Simulation summary

Crystal  Symmetry  Method  Plasma frequency [eV]  rms electron group velocity at E_F [×10⁵ m/s]  ρλ [×10⁻¹⁶ Ω m²]  Minimum unscreened plasma frequency [eV]  ω_p,max [eV]  Resistivity–mean free path product along the best axis [×10⁻¹⁶ Ω m²]
LaPtGaAl2  I4mm  r2SCAN meta-GGA  4.37  5.46  15.2  3.53  4.73  13.3
Co2NiRh  I-4m2  r2SCAN meta-GGA  5.99  4.80  7.93  5.93  6.12  7.66
ScMg3Ag2  P63/mmc  r2SCAN meta-GGA  4.28  4.59  13.3  4.05  4.40  12.4
Fe5Al4  I4/mmm  r2SCAN meta-GGA  4.93  5.03  12.8  4.71  5.35  11.2